When monoclinic Tl2ZrBr4Cl2 (C2/m, monoclinic) is calculated with r2SCAN+rVV10, the electron density of states mass is 2.0 m_e, the effective density of conduction states at 300 K is 7.1e+19 per cm³, the distance to the next conduction band is 0.17 eV, the hole mass is 1.2 m_e, the hole density of states mass is 2.1 m_e and the effective density of valence states at 300 K is 7.5e+19 per cm³. We ran r²SCAN on cubic LiSr2(CN2)Br3 (Fd-3m, cubic) and found that its electron density of states mass is 0.38 m_e, its effective density of conduction states at 300 K is 6e+18 per cm³, its distance to the next conduction band is 0.31 eV, its hole mass is 7.2 m_e, its hole density of states mass is 13 m_e and its effective density of valence states at 300 K is 1.2e+21 per cm³.